Computed values

formula	space group	theory	isochoric heat capacity (50 K) [J/(mol K)]	isochoric heat capacity (100 K) [J/(mol K)]	isochoric heat capacity (200 K) [J/(mol K)]	isochoric heat capacity (298 K) [J/(mol K)]	isochoric heat capacity (600 K) [J/(mol K)]	isochoric heat capacity (1000 K) [J/(mol K)]	measured
AgAlCd2Se4	I-42m, no. 121	r²SCAN+rVV10	82.4	137.6	176.8	188.0	196.8	198.4	-
BiIn2GaS6	P21/m	r²SCAN+rVV10	68	139	207	229	244	247	-
cubic FeSbV	-	r2SCAN	15.0	40.8	63.0	69.0	73.2	74.4	-
F3KMnO3P	P2_1/c, no. 14	r²SCAN+U	35.1	82.8	136.8	165.6	202.5	215.1	-
LBGO (LaGeBO5)	P3_1, no. 144	r2SCAN	22.4	56.8	102.4	132.8	174.4	189.6	-
BaCaF7Ga	P2/c, no. 13	r2SCAN	46	110	184	214	239	246	-
SrAl2Te4	P4/nbm	r²SCAN+rVV10	78.4	121.1	154.0	164.5	172.2	173.6	-
ClErH2O2	P2_1/m, no. 11	r²SCAN+rVV10	18.0	43.8	78.6	98.4	121.8	130.8	-
Cs3O3Sb	P2_13, no. 198	r²SCAN+rVV10	77.7	114.8	143.5	156.1	168.7	172.2	-
Sr5Br8Cl2	P4/n	r²SCAN+rVV10	188	302	354	364	372	374	-
Ba2NSbZn	P2_1/m, no. 11	r²SCAN+rVV10	54.5	89.0	110.0	117.0	122.5	124.0	-
Hg2SO4	P2/c	r²SCAN+rVV10	50.4	77.7	106.4	126.0	154.7	166.6	heat capacity 132 J/(mol K) (298 K)